Calculated properties

Q: What does hybrid DFT (HSE06) give for the Ag-Al compound Ag8Al (I4/mmm)?
A: The wavenumber of the lowest-lying optical phonon at the Brillouin zone centre (negative if imaginary) is 77.27 1/cm.

Q: What does DFT (r2SCAN) give for Y5Ag (P4/mmm)?
A: The Y-4d N(E_F) per eV per Y atom is 0.93 and the Ag-4d N(E_F) per eV per Ag atom is 0.053.

Task: estimate the r²SCAN+rVV10 result for calcium lanthanum zirconium arsenide (CaLa2ZrAs4) (P2/m).
Answer: EFG tensor eigenvalue V_zz for Ca 0.29 ×10²¹ V/m², EFG asymmetry parameter η at the Ca site 0.65, size of the Ca NMR quadrupolar coupling C_Q 0.290 MHz, highest zero-field quadrupole resonance frequency of the Ca nuclei 0.059 MHz, EFG tensor eigenvalue V_zz for Zr -3.63 ×10²¹ V/m² and EFG asymmetry parameter η at the Zr site 0.24

Task: estimate the r²SCAN with HSE06 band edges result for scheelite-type zirconium orthogermanate.
Answer: p-type doping limit above the VBM 1.25 eV

Q: What does r²SCAN+rVV10 give for lithium gallium protactinium chloride (LiGaPaCl6) (P-31c)?
A: The local magnetic moment on Pa is 0.93 μB.

Q: What does r²SCAN+rVV10 give for HgTlAt (P4/nmm)?
A: The Tl–At nearest-neighbor distance is 3.41 angstrom and the NN Hg–Hg separation is 3.46 angstrom.

Q: What does r²SCAN and HSE06 give for silver copper fluoride (Ag5CuF8) (I-4)?
A: The electronic dielectric constant is 4.02, the ionic permittivity is 11.8, the refr. index is 2.01, the birefringence magnitude is 0.324, the reflectivity below the band gap is 0.112 and the electronic dipole polarizability is 21.9 Å³ per formula unit.

Task: estimate the DFT (r2SCAN) result for Ta3GeB (Cmcm).
Answer: unscreened free-electron (Drude) plasma energy 2.95 eV, minimum unscreened plasma energy over polarizations 2.79 eV, lowest bulk plasmon energy 20.98 eV, solar energy absorption of an opaque layer 45 %, VLT (10 nm film) 24 % and width of the photon-energy range with hyperbolic dispersion 0.00 eV

Q: What does DFT (r2SCAN) give for La4ZnCd2HgSi4 (C2) (pressurized to 6 GPa)?
A: The volume per atom is 22.8 Å³/atom.

Task: estimate the hybrid DFT (HSE06) result for SrGaPO (P63mc).
Answer: computed bandgap energy 2.81 eV

Q: What does DFT (r2SCAN) give for yttrium platinum germanide (Y3Pt4Ge6) (P21/m)?
A: The avg. Bader charge (Y) is 1.78 e, the avg. Bader charge (Pt) is -1.41 e and the avg. Bader charge (Ge) is 0.05 e.

Q: What does hybrid DFT (HSE06) give for Sr2Cu2ZrSe5 (C2/m)?
A: The magnetic moment per atom is 0.00 Bohr magnetons per atom.

Q: What does DFT (r2SCAN) give for Ca2Pd4Ga3Si (P-4m2)?
A: The resistivity × MFP, worst axis is 24.2 ×10⁻¹⁶ Ω m².

Task: estimate the DFT (r2SCAN) result for niobium nickel antimonide (NbNi15Sb4) (P4/mmm) (remark: the magnetic order is undecided).
Answer: highest magnetic moment on any atom 0.24 μB, magnetic polarization J 0.10 T, absolute DOS spin polarization at E_F 5 % and energy gain of the FM state over the most stable alternative spin configuration 0.0 meV per magnetic atom

Task: estimate the r²SCAN+rVV10 result for C12H10O4 (P-1).
Answer: electron DOS effective mass 4.2 mₑ, effective density of states in the conduction band at 300 K 2.1e+20 per cm³, E_CB2 − E_CB1 0.48 eV, valence-band hole effective mass 4.5 mₑ, valence-band density-of-states effective mass 7.6 mₑ and hole effective density of states (Nv) at 300 K 5.2e+20 per cm³

Q: What does DFT (r2SCAN) give for the (001) surface of Cu2ZnSiTe2Se2 (C2) (ending in half a plane of Zn over Te)?
A: The half the trace of the surface stress tensor (tensile positive) is 0.1 N/m.

Task: estimate the DFT (r2SCAN) result for the Ir-Ga compound Ir2Ga9 (P21/c).
Answer: elastic tensor component C44 77.6 GPa, elastic tensor component C55 48.9 GPa, elastic tensor component C66 70.4 GPa, elastic tensor component C15 -27.5 GPa, elastic tensor component C25 1.9 GPa and elastic tensor component C35 -13.0 GPa

Q: What does r²SCAN+rVV10 give for non-crystalline Sb24Te46Se30 (remark: a learned potential made the glass)?
A: The density ρ is 5.530 g/cc, the elastic modulus is 19.606 GPa, the average coordination number is 2.467, the bond length (mean) is 2.755 angstrom and the formation energy per atom (E_form) is -0.029 eV atom⁻¹.

Task: estimate the DFT (r2SCAN) result for pseudowollastonite-type barium metagermanate.
Answer: elastic tensor component C44 39.2 GPa, elastic tensor component C55 40.6 GPa, elastic tensor component C66 26.7 GPa, elastic tensor component C15 1.0 GPa, elastic tensor component C25 -2.5 GPa and elastic tensor component C35 3.1 GPa

Task: estimate the RS-DDH result for In2BiSbS6 (Pmn21) ((100)-plane biaxial strain: +1.5%).
Answer: computed minimum direct band gap 2.596 eV

Q: What does r²SCAN+U give for CoPdTeO6 (P-31c)?
A: The m_e* is 2.70 mₑ.

Q: What does r²SCAN+rVV10 give for sodium cerium selenide (Na5CeSe4) (Immm)?
A: The magnetic moment per atom is 0.00 Bohr magnetons per atom.

Task: estimate the DFT (r2SCAN) result for Ag2BeGeS4 (I-4).
Answer: centroid of the occupied S 3p PDOS (E_VBM = 0) -3.14 eV

Task: estimate the r²SCAN shifted to the HSE06 gap result for Tl3BS3 (P21/m).
Answer: computed E_onset − E_g 0.39 eV, optical absorption edge at 10 μm⁻¹ (direct transitions only) 2.75 eV, direct optical absorption coefficient α at λ = 589 nm 0.53 per μm and theoretical maximum power conversion efficiency of a 0.5 μm thick solar cell from direct absorption 14.9 %